At the r2SCAN+rVV10 shifted to the HSE06 gap level, orthorhombic CuInNpSe3 (Cmcm, #63) shows a refractive index along the a axis at 589 nm of 3.47, a refractive index nb at 589 nm of 3.23 and a refractive index for 589 nm light polarised parallel to the c-axis of 3.00. According to a dielectric-dependent hybrid+SOC, the Sr0.5Ca0.5HfO3/SrHfO3 interface, coherently strained to (001)-oriented BaTiO3 has a ΔEv (Sr0.5Ca0.5HfO3 relative to SrHfO3) of 0.020 eV, a calculated band gap of Sr0.5Ca0.5HfO3 of 6.445 eV and a calculated band gap of SrHfO3 of 6.316 eV. At the r2SCAN+rVV10 level, tetragonal BaSn2Te4 (I422, #97) shows a mean Bader charge on barium atoms of 1.42 e, a mean Bader charge on tin atoms of 0.65 e and a mean Bader charge on tellurium atoms of -0.68 e. According to r2SCAN with HSE06 band edges, N replacing O (N_O) in monoclinic InGa3O6 (Cm, #8) (site at 0.31 0 0.41, multiplicity 2, Wyckoff letter a) (remark: The perfect crystal gains by a distortion that a defect or a carrier set off in another calculation, so it is probably unstable at 0 K, and these numbers are for the undistorted form) has a (0/−1) CTL above the VBM of 1.20 eV and a (0/−1) CTL below the CBM of 2.15 eV. According to r²SCAN, monoclinic Ti2W2C3 (C2/m, #12) has a formation enthalpy of -0.58 eV/atom. According to r2SCAN+rVV10, Ag(110) (Fm-3m)/BaCu2S2(101) (Pnma) (remark: this method failed a lab check: work of separation) has an ideal work of separation (W_sep) of 1.25 J m⁻². At the r2SCAN+rVV10 level, melt-quenched amorphous (SiO2)0.726(Al2O3)0.274 (remark: a learned potential made the glass) shows a Cahill-Pohl lower limit to the thermal conductivity at 300 K of 1.1 W/(m K), a high-temperature minimum thermal conductivity (Cahill model) of 1.4 W/(m K), a longitudinal speed of sound of 6.37 km s⁻¹ and a transverse sound velocity vt of 3.68 km s⁻¹. According to r2SCAN+U, rhombohedral NiTcF6 (R-3, #148) has a n(Ni 3d) per atom summed over filled states of 8.1, a centre of gravity of the occupied Ni 3d states with respect to the top of the valence band of -2.75 eV, a n(Tc 4d) per atom summed over filled states of 4.5, a centre of gravity of the occupied Tc 4d states with respect to the top of the valence band of -3.24 eV, a n(F 2p) per atom summed over filled states of 5.6 and a centre of gravity of the occupied F 2p states with respect to the top of the valence band of -4.31 eV.